r2SCAN predicts that DyAgPb intermetallic in #186 has a reflectance at 450 nm of 50 %, a reflectance at 550 nm of 55 %, a reflectance at 633 nm of 58 % and a reflectance at 650 nm of 58 %.

r2SCAN gives ScAu₈ intermetallic in #139 a calculated energy band gap of 0.00 eV.

r2SCAN gives Ca₂AlO₄ (calcium aluminum oxide) in #139 a calculated E_g (insulating spin channel) of 5.37 eV.

r2SCAN+rVV10 predicts that chrysene (C₁₈H₁₂) has an E above hull of 136 meV per atom, a cohesive energy (E_coh) of 5.55 eV per atom and a density ρ of 1.38 g cm⁻³.

r2SCAN shifted to the HSE06 gap gives Pd2OF2 in I41/amd an absorption threshold for vertical transitions at α = 1 μm⁻¹ of 2.92 eV, a calculated excess of the optical onset over the energy gap of 0.01 eV, an absorption threshold for vertical transitions at α = 10 μm⁻¹ of 3.09 eV, an absorption coefficient at 589 nm from direct transitions of 0.00 per μm and an ideal solar cell efficiency for a 0.5 μm thick absorber with direct absorption only of 5.5 %.

r2SCAN predicts that YbRhGe in Pnma (remark: metallic, and in good metals electrons carry most of the heat) has a K/G of 2.43, a longitudinal speed of sound of 4.09 km/s, a speed of sound (transverse waves) of 2.11 km/s, a Debye-averaged speed of sound of 2.36 km/s, a Θ_D of 266 K and a minimum lattice thermal conductivity κ_min of 0.66 W/(m·K).

r2SCAN gives Y₂CuGa₃ intermetallic in #156 a high-energy cut-off of the phonon spectrum of 29 meV.

MACE-MPA-0 (machine-learned potential) predicts that a neutral Cu-site vacancy in Hf₃Cu₂Zn₃ intermetallic in #189 (24-atom cell, from the pure elements) (remark: doubtful: it relaxed to a cell whose proportions differ from the given one's by over 8%) has an E_f of 0.69 eV.

r2SCAN gives TmRuSi (thulium ruthenium silicide) in #62 a vibrational contribution to the free energy at 50 K of 34 meV per atom, a vibrational contribution to the free energy at 100 K of 31 meV per atom, a vibrational contribution to the free energy at 200 K of 13 meV per atom, a vibrational contribution to the free energy at 298 K of -15 meV per atom, a vibrational contribution to the free energy at 600 K of -144 meV per atom and a vibrational contribution to the free energy at 1000 K of -373 meV per atom.

r2SCAN predicts that the dilute limit of Hg doping in ZrTiN₂ (zirconium titanium nitride) in #166 has an enthalpy of dissolution per Hg atom of 4.14 eV, a solution energy of Hg at the solubility limit of 4.14 eV and a Hg impurity relaxation volume Ω_rel of 3.6 Å³.

r2SCAN gives Na₂AgAs (sodium silver arsenide) in #63 an ε_s of 16.5.

EAM (force field) gives TaCoNi₂ intermetallic in #38 a mean atomic volume of 12.0 Å³/atom.

r2SCAN predicts that YMn₆Co₆ intermetallic in #71 has a Drude plasma frequency of 3.23 eV, a Fermi-surface rms average of v_F of 2.83 ×10⁵ m/s, a ρλ of 15.6 ×10⁻¹⁶ Ω m², a smallest intraband plasma frequency of 2.81 eV, a plasma frequency along the direction where it is highest of 3.69 eV and a ρ_0λ along the best axis of 12.1 ×10⁻¹⁶ Ω m².

r2SCAN gives HfPtZn2 in F-43m a ΔH_f of -0.61 eV per atom.

r2SCAN gives Y₂Pt₄InSi₃ (yttrium platinum indium silicide) in #115 an imaginary part of the dielectric constant due to interband transitions at 0.5 eV of 62, an imaginary part of the dielectric constant due to interband transitions at 0.75 eV of 29, an imaginary part of the dielectric constant due to interband transitions at 1 eV of 21, an imaginary part of the dielectric constant due to interband transitions at 1.25 eV of 17, an imaginary part of the dielectric constant due to interband transitions at 1.5 eV of 12 and an imaginary part of the dielectric constant due to interband transitions at 2 eV of 11.

r2SCAN with HSE06 band edges predicts that the TaRh₃/ZnO(0001) metal-semiconductor junction (remark: this method failed its lab check) has an n-SBH of -0.41 eV and a p-SBH of 2.91 eV.